Calculated properties

rhombohedral Co5Fe12Ce2 [No. 166] | r²SCAN | formation energy relative to the convex hull 125 meV per atom | atomization energy per atom 4.62 eV/atom | density of states at the Fermi level 0.98 per eV per atom | γ_bare 43.7 mJ/(mol K²) | mass density 7.97 g cm⁻³
orthorhombic Rh3TiZr2 [No. 71] | r²SCAN | formation energy relative to the convex hull 0.0 meV per atom | atomization energy per atom 6.28 eV/atom | density of states at the Fermi level 0.39 per eV per atom | γ_bare 5.58 mJ/(mol K²) | mass density 8.79 g cm⁻³
tetragonal VHfSi [No. 139] | r²SCAN | formation energy relative to the convex hull 18 meV per atom | atomization energy per atom 6.00 eV/atom | density of states at the Fermi level 0.41 per eV per atom | γ_bare 2.91 mJ/(mol K²) | mass density 8.95 g cm⁻³ | ΔH_f (incl. SOC) -0.767 eV/atom
tetragonal Nb5Sr4BaO15 [No. 123] | r²SCAN | formation energy relative to the convex hull 2 meV per atom | atomization energy per atom 6.46 eV/atom | density of states at the Fermi level 0.24 per eV per atom | γ_bare 14.0 mJ/(mol K²) | mass density 5.96 g cm⁻³